| Crystal | Symmetry | System | Method | Result |
|---|---|---|---|---|
| Al3P2As | P3m1 | at 2 GPa | r2SCAN | calculated lowest direct bandgap 2.877 eV |
| CdPt<sub>15</sub>Si<sub>8</sub> | No. 119 | - | r2SCAN | magnetic moment per atom 0.00 μ_B/atom |